First-principles data

1. Zn$_5$Ga$_3$ (I$\bar{4}$m2): r²SCAN abs. cross section per particle volume (small sphere in water, 400–700 nm) 4.1 μm²/μm³, abs. cross section per particle volume (small sphere in water, 700–1350 nm) 0.78 μm²/μm³
2. Y2MgCu2 (C2/c): r²SCAN abs. cross section per particle volume (small sphere in water, 400–700 nm) 31 μm²/μm³, abs. cross section per particle volume (small sphere in water, 700–1350 nm) 4.5 μm²/μm³
3. BaPdZnAl (R3m): r²SCAN abs. cross section per particle volume (small sphere in water, 400–700 nm) 36 μm²/μm³, abs. cross section per particle volume (small sphere in water, 700–1350 nm) 6.0 μm²/μm³
4. FrIrCl$_6$ (R$\bar{3}$m): r2SCAN+rVV10 abs. cross section per particle volume (small sphere in water, 400–700 nm) 3.0 μm²/μm³, abs. cross section per particle volume (small sphere in water, 700–1350 nm) 10 μm²/μm³